We ran r²SCAN+U on the magnesium tungsten oxide MgW2O6 (C2/c) and found that its bulk modulus B is 198 GPa.
When the Ba-La-Mg compound BaLaMg6 (Amm2) is calculated with r2SCAN meta-GGA, the imaginary part of the interband dielectric function at 3 eV is 7.7 and the imaginary part of the interband dielectric function at 5 eV is 3.0.
When the point defect C(N) in La3ONS2 (C2/m) is calculated with r²SCAN with HSE06 band edges, the spectral width of the emission at T = 300 K (h⁺ capture, initial q = -1) is 0.44 eV.
We ran r2SCAN meta-GGA on YTaCo4B4 (P4/mmm) and found that its bare Drude plasma energy is 3.97 eV, its smallest eigenvalue of the unscreened plasma frequency tensor is 3.80 eV, its lowest bulk plasmon energy is 19.98 eV, its opaque-surface solar absorptance α_sol is 44 %, its visible light transmittance of a 10 nm film is 25 % and its width of the energy range where the principal components of Re ε differ in sign is 0.00 eV.
When GaHfSbO6 (P321) is calculated with PET-MAD, harmonic, on a structure that the potential relaxed and DFT didn't, the lowest zone-center optical phonon frequency (MLIP, imaginary shown as negative) is 107 cm⁻¹, the ML-potential frequency of the top Gamma-point phonon excluding the LO shift is 772 cm⁻¹, the minimum phonon frequency over cell-doubling q-points with a machine-learned interatomic potential (negative values denote imaginary frequencies) is 71 cm⁻¹, the most negative phonon frequency (MLIP, 0 if no imaginary modes) is 0 cm⁻¹, the maximum phonon frequency (machine-learning potential) is 788 cm⁻¹ and the average phonon frequency from a machine-learning interatomic potential is 384 cm⁻¹.
When the lanthanum yttrium oxide LaYO3 (Ibca) (calculated at 300 K) is calculated with r2SCAN meta-GGA, the cubic-to-harmonic force ratio in percent at classical thermal displacements is 15, the 4ph percentage of the scattering rate of heat-carrying modes is 3 and the tunnelling contribution as a percentage of thermal conductivity is 10.
We ran DFT (PBEsol) on the cesium zinc tin telluride Cs2Zn2SnTe4 (C2/m) and found that its transverse elastic wave velocity in the polycrystal is 1.580 km s⁻¹ and its Debye temperature derived from elastic moduli is 160.3 K.
When the Rh-Ag compound Rh7Ag (Fm-3m) (-2.4% (001) biaxial strain) is calculated with DFT (PBEsol), the volume is 13.6 Å^3/atom.
When GaVO4 (I41/a) is calculated with DD-RSH-CAM, the calculated bandgap energy is 5.17 eV.
We ran r2SCAN meta-GGA on the hafnium zirconium carbide HfZrC (P3m1) and found that its reflectance at 450 nm is 36 %, its reflectance at 550 nm is 33 %, its reflectance at 633 nm is 46 % and its reflectance at 650 nm is 45 %.
We ran r2SCAN meta-GGA on interstitial O in Nb2WSi2 (P4/mbm) and found that its binding energy Eb of one inserted O atom is 1.48 eV, its volume occupied by a single inserted O atom is 6.9 Å³ and its Δμ_tot of the cell upon incorporation of a single O atom is 0.00 Bohr magnetons.
We ran PBEsol+DMFT at 600 K with a fixed double counting, paramagnetic on the Co-Ga compound Co3Ga (Fm-3m) (double counting: fixed, bands: pbesol, kelvin: 600) and found that its charge gap of the paramagnetic DMFT solution is 0.0 eV, its DMFT long-time local moment along one axis in the paramagnetic state, maximum over sites is 1.68 Bohr magnetons and its maximum DMFT instantaneous local moment √⟨m_z²⟩ is 1.91 Bohr magnetons.